DFT results

formula & symmetry & functional & result \\
\hline
PdRhF$_{6}$ & R$\bar{3}$ & r2SCAN meta-GGA & 50 K vibrational entropy 13.6 J/(mol K); 100 K vibrational entropy 48.8 J/(mol K); 200 K vibrational entropy 122.4 J/(mol K); 298 K vibrational entropy 182.4 J/(mol K); 600 K vibrational entropy 308.0 J/(mol K); 1000 K vibrational entropy 406.4 J/(mol K) \\
Y3PdMg2 & P4/mmm & PBEsol+DMFT & electronic specific heat coefficient 15.498 mJ/(mol K²) \\